DFT results

Task: estimate the r²SCAN result for KLi$_6$SbO$_6$ (R-3m).
Answer: formation energy relative to the convex hull 0.0 meV atom⁻¹, cohesive energy per atom 4.16 eV per atom, volumetric mass density 3.55 g/cm³ and formation energy with SOC -2.017 eV per atom

Task: estimate the r²SCAN+rVV10 result for K$_3$PmY$_2$S$_6$ (C2/m) (remark: 4f levels left out).
Answer: formation energy relative to the convex hull 2 meV atom⁻¹ and volumetric mass density 3.37 g/cm³